DFT results

| formula | symmetry | method | result |
|---|---|---|---|
| IrMg2Pd | P4/mmm | r2SCAN | energy above hull 17 meV/atom; cohesive energy 4.21 eV/atom; states at Fermi level 0.28 per eV per atom; unenhanced Sommerfeld coefficient 2.64 mJ/(mol K²); density 9.51 g/cm³; formation energy with spin-orbit coupling -0.531 eV/atom |
| Pd5SbTl | P4/mmm | r2SCAN | energy above hull 0.0 meV/atom; cohesive energy 3.96 eV/atom; states at Fermi level 0.17 per eV per atom; unenhanced Sommerfeld coefficient 2.87 mJ/(mol K²); density 11.55 g/cm³; formation energy with spin-orbit coupling -0.363 eV/atom |
| Cu2EuGe2 | I4/mmm | r2SCAN | energy above hull 0.0 meV/atom; cohesive energy 4.03 eV/atom; states at Fermi level 0.50 per eV per atom; unenhanced Sommerfeld coefficient 5.90 mJ/(mol K²); density 7.98 g/cm³ |
| GaTiY | P4/nmm | r2SCAN | energy above hull 17 meV/atom; cohesive energy 4.38 eV/atom; states at Fermi level 0.61 per eV per atom; unenhanced Sommerfeld coefficient 4.32 mJ/(mol K²); density 5.24 g/cm³ |
| Mo2Sc | P63/mmc | r2SCAN | energy above hull 37 meV/atom; cohesive energy 5.06 eV/atom; states at Fermi level 1.07 per eV per atom; unenhanced Sommerfeld coefficient 7.56 mJ/(mol K²); density 7.25 g/cm³ |
| ScPd2Zn2 | C2/m | r2SCAN | energy above hull 34 meV/atom; cohesive energy 3.68 eV/atom; states at Fermi level 0.37 per eV per atom; unenhanced Sommerfeld coefficient 4.40 mJ/(mol K²); density 8.15 g/cm³ |
| CaMnP2Rh | I-4m2 | r2SCAN | energy above hull 73 meV/atom; cohesive energy 4.48 eV/atom; states at Fermi level 0.46 per eV per atom; unenhanced Sommerfeld coefficient 5.35 mJ/(mol K²); density 5.44 g/cm³ |
| AlRu2Zr | P4/mmm | r2SCAN | energy above hull 2 meV/atom; cohesive energy 6.21 eV/atom; states at Fermi level 0.51 per eV per atom; unenhanced Sommerfeld coefficient 4.80 mJ/(mol K²); density 8.70 g/cm³ |
| Au2InSrZn | I-4m2 | r2SCAN | energy above hull 22 meV/atom; cohesive energy 3.08 eV/atom; states at Fermi level 0.48 per eV per atom; unenhanced Sommerfeld coefficient 5.70 mJ/(mol K²); density 9.52 g/cm³; formation energy with spin-orbit coupling -0.591 eV/atom |
| B2 AuLu | Pm-3m | r2SCAN | energy above hull 17 meV/atom; cohesive energy 4.79 eV/atom; states at Fermi level 0.45 per eV per atom; unenhanced Sommerfeld coefficient 2.12 mJ/(mol K²); density 14.36 g/cm³; formation energy with spin-orbit coupling -0.943 eV/atom |
| Nb6SnSb | Amm2 | r2SCAN | energy above hull 89 meV/atom; cohesive energy 5.76 eV/atom; states at Fermi level 0.54 per eV per atom; unenhanced Sommerfeld coefficient 10.24 mJ/(mol K²); density 8.85 g/cm³; formation energy with spin-orbit coupling -0.209 eV/atom |
| CrMo2Si | Ama2 | r2SCAN | energy above hull 64 meV/atom; cohesive energy 5.08 eV/atom; states at Fermi level 0.48 per eV per atom; unenhanced Sommerfeld coefficient 4.52 mJ/(mol K²); density 8.25 g/cm³ |